First-principles data

[r²SCAN+rVV10] C7H5CuN3O2 [Pnma]: ⟨q_Bader⟩(Cu) = 1.17 e, ⟨q_Bader⟩(C) = 0.21 e, ⟨q_Bader⟩(O) = -1.23 e, ⟨q_Bader⟩(N) = -0.19 e, ⟨q_Bader⟩(H) = 0.08 e
[r²SCAN+rVV10] ilmenite NiTiO3, substitutional Ag impurity at the Ni site (Ag_Ni), 1 out of 8 (remark: not the ground state): total spin magnetic moment of the cell = 15 μ_B, largest atomic spin magnetic moment = 1.674 μ_B
[r²SCAN+rVV10] RbAgZnTe2 [Cmme, no. 67]: ⟨q_Bader⟩(Rb) = 0.82 e, ⟨q_Bader⟩(Ag) = 0.07 e, ⟨q_Bader⟩(Zn) = 0.60 e, ⟨q_Bader⟩(Te) = -0.75 e
[DFT-r2SCAN] BaCo2P4 [I4/mmm]: atomic volume = 17 Å³ per atom
[DFT-r2SCAN] Na3Er4CuPd24O32 [Imm2, no. 44]: D_calc = 8.46 g/cc, energy relative to the most stable decomposition products = 23 meV per atom
[r²SCAN+rVV10] TlIrBr6 [C2/m, no. 12]: energy above the convex hull = 53 meV per atom, cohesive energy = 2.78 eV atom⁻¹, D_calc = 5.48 g/cc, energy of formation including the spin-orbit interaction = -0.420 eV atom⁻¹
[r²SCAN with HSE06 band edges] Bi3Ga5O12 [Ia-3d, no. 230], substitutional Cl impurity at the O site (Cl_O), at the defect's most favorable μ limit: formation energy with the Fermi level at midgap = 2.86 eV
[r²SCAN+U] Mg14CoAlO16 [Pmmm, no. 47]: m_h* along a = 2.9 m_0
[DFT-r2SCAN] Y7In3C2 [Cmmm, no. 65]: imaginary dielectric function ε_2 (interband only) at 3 eV = 13, imaginary dielectric function ε_2 (interband only) at 5 eV = 7.4
[HSE06, on the structure from r²SCAN, of the electrons alone, at long wavelengths] EuLu2O4 [Pnma, no. 62]: birefringence = 0.071, n = 2.040
[r²SCAN + spin-orbit coupling] NaNdSe2 [R-3m, no. 166], electrons as charge carriers: peak thermoelectric power factor per relaxation time at room temperature = 12 ×10¹⁰ W/(m K² s), peak thermoelectric power factor per relaxation time at 600 K = 32 ×10¹⁰ W/(m K² s), peak thermoelectric power factor per relaxation time at 900 K = 58 ×10¹⁰ W/(m K² s)
[DFT-r2SCAN] Mg4TaPd15 [P4/mmm, no. 123]: shortest Pd–Pd bond length = 2.74 Å, shortest Ta–Pd bond length = 2.74 Å, shortest Mg–Pd bond length = 2.77 Å
[DFT-r2SCAN] K2IrTe3O12 [C2/m, no. 12]: energy above the convex hull = 0.0 meV per atom, cohesive energy = 4.01 eV atom⁻¹, D_calc = 5.46 g/cc, energy of formation including the spin-orbit interaction = -1.243 eV atom⁻¹
[r²SCAN+rVV10] La2Te [Cmcm, no. 63]: optical absorption per unit volume of a small spherical particle in water between 400 and 700 nm = 29 μm²/μm³, optical absorption per unit volume of a small spherical particle in water between 700 and 1350 nm = 6.5 μm²/μm³
[r²SCAN with HSE06 band edges] CaTe2O5 [P21/c, no. 14], substitutional La impurity at the Ca site (La_Ca): (+/0) level relative to the valence band maximum = 3.48 eV, (+/0) level's depth below the conduction band minimum = 1.23 eV
[DFT-PBEsol] NaGa5S9 [P1, no. 1], intermediate defect pair: energy change ΔE on forming the pair from isolated defects = 0.290 eV